Simulation summary

BeAg2GeS4 (I-4) was studied in r²SCAN, where its formation energy equals -0.6 eV per atom. Within r2SCAN + SOC, trigonal Ag1 Mn1 Se2 (P-3m1) is found to have a magnetic anisotropy constant K of -0.88 MJ/m³, a magnetocrystalline anisotropy (MCA) of -0.44 meV per magnetic atom and a spin magnetisation of 0.57 T.